First-principles data

Rb2TlAs in P21/m
functional: r2SCAN+rVV10
rigidity modulus: 7.7 GPa
modulus of elasticity in tension: 20.1 GPa
lateral contraction ratio ν: 0.30
density: 4.84 g/cm^3
inverse volume compressibility: 16.3 GPa
A_U: 1.8

Sr4TiTa3O12 in Cmmm
functional: r²SCAN
rigidity modulus: 99 GPa
modulus of elasticity in tension: 253 GPa

Ti3VCo4 in P4/mmm
functional: r²SCAN
rigidity modulus: 91.6 GPa
modulus of elasticity in tension: 233 GPa
lateral contraction ratio ν: 0.27
density: 6.87 g/cm^3
inverse volume compressibility: 172 GPa
A_U: 0.01

W3Si5B in Cmcm
functional: r²SCAN
rigidity modulus: 183 GPa
modulus of elasticity in tension: 440 GPa

Ca2H3Br in P-3m1
functional: r²SCAN
rigidity modulus: 29.1 GPa
modulus of elasticity in tension: 71.8 GPa
lateral contraction ratio ν: 0.23
density: 3.01 g/cm^3
inverse volume compressibility: 44.7 GPa
A_U: 0.48

Y3SeS2 in P-3m1
functional: r²SCAN
rigidity modulus: 43.6 GPa
modulus of elasticity in tension: 113 GPa
lateral contraction ratio ν: 0.30
density: 5.15 g/cm^3
inverse volume compressibility: 93.6 GPa
A_U: 3.1

KBa2ReN4 in P21
functional: r²SCAN
rigidity modulus: 18.2 GPa
modulus of elasticity in tension: 49.0 GPa
lateral contraction ratio ν: 0.34
density: 5.78 g/cm^3
inverse volume compressibility: 49.7 GPa
A_U: 2.1

SmCuSn in P63/mmc
functional: r²SCAN
rigidity modulus: 48.7 GPa
modulus of elasticity in tension: 121 GPa
lateral contraction ratio ν: 0.24
density: 8.06 g/cm^3
inverse volume compressibility: 73.7 GPa
A_U: 0.46

Zr3FeB4 in Pmmm, spin-unpolarized
functional: r²SCAN
rigidity modulus: 160 GPa
modulus of elasticity in tension: 382 GPa

Ba8CuSi16 in Pm
functional: r²SCAN
rigidity modulus: 18.3 GPa
modulus of elasticity in tension: 46.5 GPa
lateral contraction ratio ν: 0.27
density: 3.71 g/cm^3
inverse volume compressibility: 33.9 GPa
A_U: 0.85

L12 Ni3Ge
functional: r²SCAN
rigidity modulus: 99 GPa
modulus of elasticity in tension: 256 GPa

CdZnTeSe in P3m1
functional: r2SCAN+rVV10
rigidity modulus: 17.7 GPa
modulus of elasticity in tension: 47.4 GPa
lateral contraction ratio ν: 0.34
density: 5.65 g/cm^3
inverse volume compressibility: 49.4 GPa
A_U: 0.33

Hf8C5N3 in R-3m
functional: r²SCAN
rigidity modulus: 204 GPa
modulus of elasticity in tension: 485 GPa
lateral contraction ratio ν: 0.19
density: 13.1 g/cm^3
inverse volume compressibility: 260 GPa
A_U: 0.01

Sn2Sb2Te5 in P-3m1
functional: r2SCAN+rVV10
rigidity modulus: 24 GPa
modulus of elasticity in tension: 59 GPa

O3-potassium chromite
functional: r2SCAN+U
rigidity modulus: 81.0 GPa
modulus of elasticity in tension: 201 GPa
lateral contraction ratio ν: 0.24
density: 4.25 g/cm^3
inverse volume compressibility: 129 GPa
A_U: 0.56

Te2Br2Cl2 in P1
functional: r2SCAN+rVV10
rigidity modulus: 8 GPa
modulus of elasticity in tension: 20 GPa

CuGaSiSe4 in I-4
functional: r²SCAN
rigidity modulus: 27.1 GPa
modulus of elasticity in tension: 67.7 GPa
lateral contraction ratio ν: 0.25
density: 4.86 g/cm^3
inverse volume compressibility: 44.8 GPa
A_U: 1.0
experimental value: CuGaSiSe4 (tetragonal): density 4.71 g/cm³ (calculated from X-ray cell)

Pd2AgGa in P4/mmm
functional: r²SCAN
rigidity modulus: 46.0 GPa
modulus of elasticity in tension: 125 GPa
lateral contraction ratio ν: 0.36
density: 10.7 g/cm^3
inverse volume compressibility: 145 GPa
A_U: 0.82

PdNF in P-1
functional: r2SCAN+rVV10
rigidity modulus: 16.5 GPa
modulus of elasticity in tension: 44.6 GPa
lateral contraction ratio ν: 0.35
density: 5.68 g/cm^3
inverse volume compressibility: 34.4 GPa
A_U: 10

Sc3Cu2Ga3 in Cmcm
functional: r²SCAN
rigidity modulus: 59.7 GPa
modulus of elasticity in tension: 149 GPa
lateral contraction ratio ν: 0.25
density: 5.66 g/cm^3
inverse volume compressibility: 98.5 GPa
A_U: 0.05

Er2Co(SO4)2(TeO3)2 in P-1
functional: r2SCAN+U
rigidity modulus: 32.5 GPa
modulus of elasticity in tension: 80.5 GPa
lateral contraction ratio ν: 0.24
density: 5.54 g/cm^3
inverse volume compressibility: 47.2 GPa
A_U: 1.4

Ca2LaIn3 in Cmmm
functional: r²SCAN
rigidity modulus: 23.4 GPa
modulus of elasticity in tension: 59.4 GPa
lateral contraction ratio ν: 0.27
density: 5.33 g/cm^3
inverse volume compressibility: 42.3 GPa
A_U: 2.3

MnBe2Si in R3m
functional: r²SCAN
rigidity modulus: 94 GPa
modulus of elasticity in tension: 218 GPa

Ca2La2Co in P4/mmm
functional: r²SCAN
rigidity modulus: 16.9 GPa
modulus of elasticity in tension: 42.7 GPa
lateral contraction ratio ν: 0.26
density: 4.04 g/cm^3
inverse volume compressibility: 29.8 GPa
A_U: 0.12

tremolite (Ca2Mg5Si8O22(OH)2)
functional: r²SCAN
rigidity modulus: 60.2 GPa
modulus of elasticity in tension: 146 GPa
lateral contraction ratio ν: 0.22
density: 2.97 g/cm^3
inverse volume compressibility: 80.4 GPa
A_U: 0.73
experimental value: density 3 g/cm³ (tremolite), bulk modulus 85 GPa (tremolite, single crystal, linear P-V fit, DAC single-crystal XRD)

MgZrSe3 in P21/m
functional: r2SCAN+rVV10
rigidity modulus: 26.5 GPa
modulus of elasticity in tension: 67.3 GPa
lateral contraction ratio ν: 0.27
density: 4.87 g/cm^3
inverse volume compressibility: 47.9 GPa
A_U: 0.83

Pd4CuGaP in P4/mmm
functional: r²SCAN
rigidity modulus: 49.1 GPa
modulus of elasticity in tension: 135 GPa
lateral contraction ratio ν: 0.37
density: 9.74 g/cm^3
inverse volume compressibility: 173 GPa
A_U: 0.28

Y5AsTe4 in I4/mmm
functional: r2SCAN+rVV10
rigidity modulus: 36.4 GPa
modulus of elasticity in tension: 92.5 GPa
lateral contraction ratio ν: 0.27
density: 6.09 g/cm^3
inverse volume compressibility: 66.6 GPa
A_U: 1.2

CoNi7Si8 in P-1
functional: r²SCAN
rigidity modulus: 92.5 GPa
modulus of elasticity in tension: 238 GPa
lateral contraction ratio ν: 0.29
density: 6.08 g/cm^3
inverse volume compressibility: 185 GPa
A_U: 2.2

SrCa5 in Pmmn
functional: r²SCAN
rigidity modulus: 8.6 GPa
modulus of elasticity in tension: 21.9 GPa
lateral contraction ratio ν: 0.28
density: 1.76 g/cm^3
inverse volume compressibility: 16.7 GPa
A_U: 3.6

CaLa5Y6 in C2/m
functional: r²SCAN
rigidity modulus: 19.3 GPa
modulus of elasticity in tension: 47.7 GPa
lateral contraction ratio ν: 0.23
density: 4.88 g/cm^3
inverse volume compressibility: 30.0 GPa
A_U: 1.8

SrTiF6 (strontium hexafluorotitanate) in R-3m
functional: r²SCAN
rigidity modulus: 24 GPa
modulus of elasticity in tension: 64 GPa